- B6CaO18SnSr6 (R-3, no. 148), calculated at 600 K: r2SCAN κ_L ∥ a (within one 100 nm grain) 0.96 W/(m·K), lattice thermal conductivity along the b axis within a single 100 nm grain 0.96 W/(m·K), c-axis κ_ph within one 100 nm crystallite 1.2 W/(m·K)